{"formula": "FeRuSi₂", "sg": "P4/mmm, No. 123", "xc": "r2SCAN meta-GGA", "electron occupation of the 3d subshell per iron atom": 7.2, "mean energy of the filled iron 3d states measured from the Fermi level [eV]": -2.41, "electron occupation of the 4d subshell per ruthenium atom": 7.6, "mean energy of the filled ruthenium 4d states measured from the Fermi level [eV]": -3.59, "electron occupation of the 3p subshell per silicon atom": 2.7, "mean energy of the filled silicon 3p states measured from the Fermi level [eV]": -5.75}